First-principles data

## RbCuFe(PO4)2 (space group No. 14)
r²SCAN+U results
energy above hull: 0.0 meV/atom
density: 3.95 g/cm³

## Sc6CoIn2 (space group P-62m)
DFT (r2SCAN) results
density: 4.65 g/cm³

## Tl2Co(H2P2O7)2·2H2O (space group No. 2)
r²SCAN+U results
mean Bader charge (Tl): 0.88 e
mean Bader charge (Co): 1.51 e
mean Bader charge (H): 0.66 e
mean Bader charge (P): 3.87 e
mean Bader charge (O): -1.50 e

## hexagonal InN(0001)A/rhombohedral RbSmS2(0001) interface
r²SCAN+rVV10 results
work of separation: 0.39 J/m²
shortest distance across: 2.76 Å
interface dipole: 2.34 eV

## MgZnSe2 (space group Pmn21), interstitial Se, in the growth that favours it most
r²SCAN+rVV10 with HSE06 band edges results
formation energy with Fermi level in mid gap: 1.47 eV

## LiTl2MnF6 (space group No. 139)
r²SCAN+U results
field gradient Vzz (Li): -0.24 ×10²¹ V/m²
field gradient's asymmetry (Li): 0.00
quadrupole coupling size (Li): 0.229 MHz
highest NQR line (Li): 0.115 MHz
field gradient Vzz (Tl): 2.77 ×10²¹ V/m²
field gradient's asymmetry (Tl): 0.00

## GdSbTe3 (space group R3m)
r²SCAN+rVV10 results
mean electron mass: 0.66 electron masses

## Mg2Zn3Se2O3 (space group P1)
CAM-B3LYP results
calculated band gap: 4.92 eV

## CuAl2-type In2Cu (space group I4/mcm)
PET-OMAD-S (machine-learned potential) results
lowest optical phonon at the zone centre (negative if imaginary): 68.90 cm⁻¹

## ScMg2Ag (space group No. 63)
DFT (r2SCAN) results
interband ε2 (3 eV): 9.1
interband ε2 (5 eV): 4.4

## langasite-type La3Ga5ZrO14, T = 300 K
DFT (r2SCAN) results
median free path (heat carriers): 5.8 nm
median speed (heat carriers): 2.2 km/s
median lifetime (heat carriers): 2.6 ps

## FePd7(101) slab (space group No. 139), terminated by a half layer of Fe over Pd
DFT (r2SCAN) results
work function: 4.67 eV

## HgMgTe (Hg content 11.4%) (space group No. 216), statistically disordered mixed crystal
hybrid DFT (HSE06) results
calculated band gap: 2.64 eV

## ilmenite-type ZnTiO3 (space group R-3), electrons
PBEsol on HSE06 bands results
remark: At their thermal speed the carriers would travel less than 0.5 nm between collisions, so transport in bands, which the calculation assumes, doesn't hold
highest phonon energy: 98 meV

## indium tellurate (In2TeO6) (space group No. 149), (11-22) slab
DFT (r2SCAN) results
surface energy: 1.19 J/m²

## Ag5HgCl12 (space group P-1)
r²SCAN+rVV10 results
mean Bader basin volume (Ag): 17.1 Å³
mean Bader basin volume (Hg): 20.2 Å³
mean Bader basin volume (Cl): 27.7 Å³

## ReTeS (space group No. 216)
DFT (r2SCAN) results
distance to the next valence band: 0.00 eV

## Ca4RhCu (space group No. 15)
DFT (r2SCAN) results
remark: metallic, and in good metals electrons carry most of the heat
bulk over shear modulus: 2.29
longitudinal sound speed: 3.94 km/s
transverse sound speed: 2.07 km/s
mean sound speed: 2.31 km/s
Debye temperature: 227 K
minimum lattice thermal conductivity: 0.49 W/(m K)

## monoclinic zinc diphosphide
DFT (r2SCAN) results
strongest Raman line: 434 cm-1
strongest Raman line percent of area: 35
strongest Raman line efficiency: 2000 ×10⁻⁹ per cm per sr
total Raman efficiency: 5700 ×10⁻⁹ per cm per sr
mean electronic permittivity: 9.06

## YFeSn3 (space group No. 38)
DFT (r2SCAN) results
plasma frequency: 3.50 eV
rms Fermi velocity: 5.22 ×10⁵ m/s
resistivity times mean free path: 22.1 ×10⁻¹⁶ Ω m²
lowest plasma frequency: 2.90 eV
highest plasma frequency: 4.38 eV
resistivity times mean free path along best axis: 13.7 ×10⁻¹⁶ Ω m²

## Ru3Ir5 (space group No. 119)
DFT (r2SCAN) results
energy of formation: -0.04 eV per atom

## MnZn3S2Te2 (space group No. 166)
PET-OMat-S (machine-learned potential) results
remark: without LO-TO splitting
top optical phonon: 233 cm⁻¹

## BiSeO (space group I4/mmm)
DFT (PBEsol) results
volume: 20.3 Å³ per atom

## C18H16N2 (space group No. 2)
r²SCAN+rVV10 shifted to the HSE06 gap results
refractive index at long wavelengths: 1.94
electronic permittivity: 3.78
refractive index at 589 nm: 2.09
birefringence at long wavelengths: 0.670
birefringence at 589 nm: 0.905
Abbe number: 6.4